r2SCAN meta-GGA gives Cu1 Mg1 P1 (#62) a formation energy of -0.51 eV atom⁻¹.
r2SCAN+rVV10 gives InPuBr5 (P-1) a formation energy of -1.34 eV atom⁻¹.
RPA@r2SCAN gives Au1 Hf2 Mo1 (#123) a formation energy of -0.33 eV atom⁻¹.
r2SCAN meta-GGA predicts that Al1 Ga2 Y2 (#71) has a formation energy of -0.66 eV atom⁻¹.